When SrCa2Ga6 (P6/mmm) is calculated with DFT (r2SCAN) (remark: metallic, and in good metals electrons carry most of the heat), the ratio of bulk to shear moduli (K/G) is 1.38, the longitudinal sound velocity is 4.67 km s⁻¹, the speed of sound (transverse waves) is 2.83 km s⁻¹, the average sound speed v_avg is 3.13 km s⁻¹, the ΘD is 324 K and the amorphous limit of the lattice thermal conductivity is 0.69 W/m·K.
When C5H6N2O5 (P-1) is calculated with rVV10 (remark: doubtful), the electron band mass is 6.22 m₀.
When CaMg3Ta2N6 (P1) (on the lattice of CaMg3As2N6) is calculated with DFT (r2SCAN), the calculated VBM–CBM gap is 3.38 eV.
When CsRbAgF4 (Cmcm) is calculated with DFT (r2SCAN), the magnetic polarization J is 0.083 T and the spin polarization at the Fermi level is -85 %.